Simulation summary

macedonite (lead(II) titanate) by HSE06 → calculated band gap E_g 3.06 eV
Ag₉Zn₂In (P4/mmm) by r2SCAN → Ag-4d N(E_F) per eV per Ag atom 0.044, Zn-3d N(E_F) per eV per Zn atom 0.004, In-5s N(E_F) per eV per In atom 0.088, In-5p N(E_F) per eV per In atom 0.60
La₃ReO₈ (Cmcm) by r2SCAN → E above hull 17 meV/atom, E_coh 6.59 eV per atom, density ρ 7.19 g cm⁻³, formation energy with SOC -3.084 eV per atom
Na₃Li₂I₃Br₂ (I4/mmm) by r2SCAN+rVV10 → I 5p electron count per atom (filled states) 5.7, centroid of the occupied I 5p PDOS (E_VBM = 0) -0.76 eV, Br 4p electron count per atom (filled states) 5.7, centroid of the occupied Br 4p PDOS (E_VBM = 0) -2.76 eV
HfTiCr₂Mn₂ (Imm2), double counting: fixed, bands: pbesol, kelvin: 600 by PBEsol+DMFT at 600 K with a fixed double counting, paramagnetic → DMFT bandgap E_g in the PM phase 0.0 eV, effective mass enhancement from dynamical mean-field theory 1.60, coefficient of the T-linear electronic heat capacity per formula unit in DMFT 26.2 mJ/(mol K²), largest long-lived local moment along one axis in paramagnetic DMFT 0.71 μB, maximum root-mean-square z component of the instantaneous local moment in DMFT 2.22 μB
ScZr₅N₄ (C2/m) by r2SCAN → magnetic moment 0.00 μ_B/atom
Cs₄MnF₆ (R3̄c) by r2SCAN+U → depth of the other spin channel's band edge below the valence band maximum 2.45 eV, opposite-spin CBM relative to the overall CBM 0.11 eV
Mg₄IrPtAl₂ (P6̄m2) by r2SCAN+rVV10 (remark: doubtful: it includes the strain energy of another functional's geometry) → formation energy -0.65 eV per atom